compound & functional & remark & S_vib at T = 300 K [k_B per atom] & ZPVE [meV per atom] \\
\hline
non-crystalline Zr₅₁Mo₄₉ (at.%) & DFT-r2SCAN & a learned potential made the glass & 4.46 & 26.8 \\
glassy C₆₁B₂₅H₁₄ (ρ = 2.478 g/cm³) & r²SCAN+rVV10 & a learned potential made the glass & 0.630 & 172 \\
non-crystalline Co₅₆Zr₁₇Fe₁₂B₁₅ (at.%) & DFT-r2SCAN & a learned potential made the glass & 3.34 & 43.4 \\
amorphous Si85B15 at 2.456 g/cm³ & r²SCAN+rVV10 & a learned potential made the glass & 2.33 & 65.3 \\
glassy As₃₃Te₆₇ (at.%) & r²SCAN+rVV10 & a learned potential made the glass & 5.80 & 19.6 \\
glassy Sb₃₈Te₂₄Se₁₄S₂₄ (at.%) & r²SCAN+rVV10 & a learned potential made the glass & 5.30 & 23.6 \\
glassy (In₂O₃)₀.₂₀₅(SnO₂)₀.₃₄₉(ZnO)₀.₃₄₉(ZrO₂)₀.₀₉₆ & r²SCAN+rVV10 & a learned potential made the glass & 2.60 & 62.6 \\
amorphous Si67C33 at 2.599 g/cm³ & r²SCAN+rVV10 & a learned potential made the glass & 1.70 & 83.8 \\